Computed values

PBEsol gives MnPdSi₂Sr (space group F222, no. 22) a volume of 17.6 A^3/atom.

r2SCAN predicts that Ce₃Ni₄Si₄ (space group Immm, no. 71) has an ω_p of 2.38 eV, a r.m.s. Fermi speed of 2.00 ×10⁵ m/s, a ρλ of 19.6 ×10⁻¹⁶ Ω m², a minimum plasma frequency of 1.42 eV, a largest intraband plasma frequency of 2.90 eV and a resistivity–mean free path product along the best axis of 13.4 ×10⁻¹⁶ Ω m².

r2SCAN gives InMnS₇Y₃ (space group P6₃, no. 173) (T = 600 K) a frequency at 50% cumulative lattice thermal conductivity for 100 nm grains of 38 cm-1 and a frequency at 90% cumulative lattice thermal conductivity for 100 nm grains of 125 cm-1.

r2SCAN gives BaO₈TeTi₂ (space group C2/m, no. 12) a V_zz(Ba) of -14.7 ×10²¹ V/m², a Ba-site field-gradient asymmetry parameter of 0.57, a magnitude of the Ba quadrupole coupling constant of 83.8 MHz, a highest ν_NQR(Ba) of 44.1 MHz, a V_zz(Ti) of -2.84 ×10²¹ V/m² and a Ti-site field-gradient asymmetry parameter of 0.76.